Computed values

orthorhombic NiNb2O6 in No. 60; r2SCAN+U shifted to the HSE06 gap; RI at 589 nm (along a) 2.37; n (E ∥ b, λ = 589 nm) 2.28; index of refraction for c-polarized light (589 nm) 2.39